First-principles data

Crystal & Space group & System & Method & Remark & Result \\
\hline
rhombohedral BaGeF6 & R-3m, no. 166 & O replacing F (O_F), growth conditions most conducive to defect formation & r2SCAN with HSE06 band edges & - & formation energy with Fermi level at valence band top (charge +2) -0.25 eV; formation energy with Fermi level at valence band top (charge +1) 0.44 eV; formation energy with Fermi level at valence band top (charge 0) 1.83 eV; formation energy with Fermi level at valence band top (charge -1) 6.13 eV \\
orthorhombic KPSe2S & Immm, no. 71 & - & r2SCAN+rVV10 & - & distance to the next valence band 0.20 eV \\
AlN & - & Zr–Si defect pair (Zr_Al–Si_Al) & PBE0 & the host may rearrange around Si_Al–Zr_Al(-1); the host may rearrange around Si_Al–Zr_Al(-2) & transition level above valence band (-1/-2) 5.72 eV \\
Sr5Bi3 & P63/mcm & (0001) surface, ending in half a plane of Sr over Sr3Bi3 & r2SCAN+rVV10 & - & outer atoms move out from slab middle (Sr) -0.12 Å \\